DFT results

Rb₂NaInF₆ (No. 87) by r²SCAN (remark: doubtful) → lowest zone-center optical phonon frequency (negative if imaginary) 44.81 1/cm
TlPF₆ (No. 148) by r²SCAN → lowest zone-center optical phonon frequency (negative if imaginary) 50.53 1/cm, ε∞ (isotropic average) 2.256, directionally averaged long-wavelength refractive index 1.502
ScIrCoO₆ (No. 149), fixed LaIrCoO₆ cell by PBEsol → lowest zone-center optical phonon frequency (negative if imaginary) -221.8 1/cm
cubic Ti₃Sb by PET-MAD-S 1.6 (machine-learned potential) → lowest zone-center optical phonon frequency (negative if imaginary) 94.13 1/cm
TiCuAl (No. 194) by LDA → lowest zone-center optical phonon frequency (negative if imaginary) 111.1 1/cm
CuBTe₂ (No. 122) by LDA → lowest zone-center optical phonon frequency (negative if imaginary) 71.90 1/cm
HfTa2Nb3C6 (P4mm) by PET-MAD-S 1.6 (machine-learned potential) → lowest zone-center optical phonon frequency (negative if imaginary) 62.51 1/cm
Pb2GeSiP4 (I-4) by PET-OMat-S (machine-learned potential) → lowest zone-center optical phonon frequency (negative if imaginary) 39.61 1/cm
ZnHgSn₂O₆ (No. 146), fixed ZnHgPb₂O₆ cell by SevenNet-l3i5+D3(BJ) (machine-learned potential) → lowest zone-center optical phonon frequency (negative if imaginary) 38.22 1/cm
HfZrNb2V4Ge4 (I4mm) by HSE06 → lowest zone-center optical phonon frequency (negative if imaginary) 94.79 1/cm
TiRuPdPt (No. 47) by PBEsol → lowest zone-center optical phonon frequency (negative if imaginary) 117.0 1/cm, electron-phonon mass enhancement parameter λ 0.391, conduction-electron mean free path at 300 K 5.323 nm
Rh₃Pt₃Au₂Zn₄ (No. 139) by r²SCAN → lowest zone-center optical phonon frequency (negative if imaginary) 70.51 1/cm
VSbO5 (P4/nmm) by BEEF-vdW → lowest zone-center optical phonon frequency (negative if imaginary) -71.69 1/cm
MnCu₅ (No. 65) by MACE-MPA-0 (machine-learned potential) → lowest zone-center optical phonon frequency (negative if imaginary) 139.2 1/cm
SrNbSbO₆ (No. 8) by PBEsol → lowest zone-center optical phonon frequency (negative if imaginary) 103.8 1/cm, ε∞ (isotropic average) 3.992, directionally averaged long-wavelength refractive index 1.998
Ti2AgZnGa2 (P-6m2), at 12 GPa by PET-OMAD-S (machine-learned potential) → lowest zone-center optical phonon frequency (negative if imaginary) 78.76 1/cm